First-principles data

- La$_{4}$O$_{3}$N in Cmmm, No. 65: DFT (r2SCAN) cell volume per atom 17 Å³ per atom
- C-type Sc$_{2}$O$_{3}$: r2SCANh formation enthalpy -3.9 eV/atom; vs lab value: formation enthalpy -1908.7 kJ/mol (298 K)
- ordered In$_{0.5}$Al$_{0.5}$Sb in P$\bar{4}$m2, No. 115: a calculation of effective masses (r2SCAN on HSE06's structure, without spin-orbit coupling) energy separation between the highest and second-highest valence bands at the VBM k-point 0.00 eV
- Al2PSb in Pmc21: DFT-PBEsol cell volume per atom 24 Å³ per atom
- IrPd$_{3}$Sb$_{4}$ in P$\bar{3}$m1, No. 164: DFT (r2SCAN) cell volume per atom 20 Å³ per atom
- Ti$_{3}$Sn$_{7}$O$_{20}$ in Cmmm, No. 65: DFT (r2SCAN) cell volume per atom 12 Å³ per atom
- Y2AlB2 in Cmmm: DFT (r2SCAN) modulus of elasticity in shear 78.0 GPa, modulus of elasticity 186 GPa, transverse contraction ratio 0.19, mass density 4.56 g/cm^3, modulus of hydrostatic compression 95.4 GPa, universal elastic anisotropy (A$_{U}$) 2.4
- MgGeN2 in R3m: rev-vdW-DF2 formation enthalpy -0.5 eV/atom
- YTiRuSi$_{2}$ in I$\bar{4}$m2, No. 119: DFT (r2SCAN) ω$_{p}$ 2.94 eV, Fermi-surface rms average of v$_{F}$ 4.27 ×10⁵ m/s, ρλ 25.8 ×10⁻¹⁶ Ω m², smallest principal plasma frequency 2.36 eV, maximum plasma frequency 3.20 eV, product of resistivity and electron mean free path along the most favourable axis 22.0 ×10⁻¹⁶ Ω m²
- KZnBe$_{3}$F$_{9}$ in P$\bar{6}$c2, No. 188: DFT (r2SCAN) second-order elastic constant C$_{11}$ 83.9 GPa, second-order elastic constant C$_{12}$ 33.2 GPa, second-order elastic constant C$_{13}$ 39.0 GPa, second-order elastic constant C$_{33}$ 86.6 GPa, second-order elastic constant C$_{44}$ 23.2 GPa
- Cd6FeO8 in I4/mmm: hybrid DFT (HSE06) computed minimum vertical gap between the valence and conduction bands 1.38 eV
- B3 ZnO: DFT (r2SCAN) (remark: signs depend on the cell's orientation) lattice-mediated part of the Pockels coefficient r$_{41}$ -0.38 pm/V
- CaY$_{4}$Si$_{3}$O$_{13}$ in P6$_{3}$, No. 173, absolute temperature 300 K: DFT (r2SCAN) median MFP of heat-carrying phonons 4.0 nm, median heat-carrier speed 2.7 km/s, median lifetime of heat-carrying phonons 1.5 ps
- YGe$_{2}$TaO$_{8}$ in I$\bar{4}$m2, No. 119, neutral $\mathrm{v_{Ge}}$ (site 2 of 2), 36-atom cell, chemical potentials of the pure elements: DFT (r2SCAN) E$_{f}$ 10.4 eV
- CaH$_{2}$Cl$_{6}$ in C2/c, No. 15: r2SCAN+rVV10 minimum H–Cl interatomic distance 1.32 Å, shortest Cl–Cl bond length 2.02 Å, minimum Ca–Cl interatomic distance 2.71 Å
- K2NpSnS4 in P2/m: r2SCAN+rVV10 ΔE to next VB (same spin) 0.44 eV